Calculations on Li(110) on PtSi(011) (MnP structure) with r2SCAN+rVV10 (remark: this method failed its lab check) yield an ideal work of separation (W_sep) of 2.38 J m-2, a W_ad (capped at 2γ_metal) of 1.10 J m-2 and a contact angle of 0 °.